FeBaSO6 (P312) / r2SCAN+rVV10 / formation enthalpy: -1.78 eV per atom
CdPb3S4 (Imma) / vdW-DF-C09 / calculated bandgap: 0.72 eV
strontium metavanadate (Pnma) / r²SCAN / calculated bandgap: 3.09 eV
R-3 CrGeTe3(0001) on Fm-3m Cs2PtCl6(111) / r2SCAN+rVV10 / separation work: 0.20 J m-2 / minimum distance across the interface d_min: 3.77 angstrom / interface dipole (ID): 0.29 eV
C10H13ClO2 (P2_1) / r2SCAN+rVV10 / 2p-projected electron count per C site in the occupied bands: 2.8 / carbon 2p band centre (filled states only, valence band top at zero): -5.24 eV / 1s-projected electron count per H site in the occupied bands: 0.7 / hydrogen 1s band centre (filled states only, valence band top at zero): -5.34 eV / 2p-projected electron count per O site in the occupied bands: 4.2 / oxygen 2p band centre (filled states only, valence band top at zero): -4.49 eV
Ag7Cr (Fm-3m) / r2SCAN with spin–orbit coupling / magnetic polarization J (spin only): 0.38 T
Ti4Zn2In5 (P2/m) / r²SCAN / absorption cross section per unit volume of a small sphere in water from 400 to 700 nm: 14 μm²/μm³ / absorption cross section per unit volume of a small sphere in water from 700 to 1350 nm: 4.7 μm²/μm³
AgHf2N (Cmcm) / HSE / magnetic moment per atom: 0.00 Bohr magnetons per atom
Y3LaS6 (P2_1/m) / r²SCAN / pressure shift rate of the highest-frequency vibrational mode: 5.8 cm-1/GPa / γ_i of the highest-frequency mode: 1.25 / lowest Grüneisen parameter among modes from 50 cm-1 upward: -0.1 / bulk modulus: 74 GPa
sodium tellurate (Pbcn) / r²SCAN / electron effective mass m_e* along the c direction: 0.44 m0 / electron effective mass along b: 0.50 m0 / electron effective mass along a: 0.74 m0
SnBeCu6S8 (F-43m) / r²SCAN / formation enthalpy: -0.44 eV per atom
MgCaGeO4 olivine / r²SCAN / α_V/3 at 100 K: 3.2 10⁻⁶/K / α_V/3 at 200 K: 7.4 10⁻⁶/K / α_V/3 at room temperature: 9.4 10⁻⁶/K / α_V/3 at 400 K: 10.3 10⁻⁶/K / α_V/3 at 500 K: 10.8 10⁻⁶/K / α_V/3 at 700 K: 11.3 10⁻⁶/K
SnV2Ti (P4_2/mmc) / r²SCAN / magnitude of C_Q(V): 2.81 MHz / highest ν_NQR(V): 0.594 MHz / Sn-site V_zz: -4.97 ×10²¹ V/m² / asymmetry parameter η of the Sn EFG tensor: 0.43
Zr3SnSTe7 (P3m1) / rVV10 / lowest optical phonon frequency at Γ (imaginary shown as negative): 13.05 cm-1
wurtzite aluminum nitride (P6_3mc), boron on the aluminum site adjacent to beryllium on the aluminum site / HSE (remark: the host may rearrange around B_Al–Be_Al(+1); another spin is within 0.1 eV) / net spin magnetic moment m_s at defect charge +1: 2 μ_B
Fr3Rb2AuSb2 (R-3m) / r2SCAN+rVV10 / formation enthalpy: -0.58 eV per atom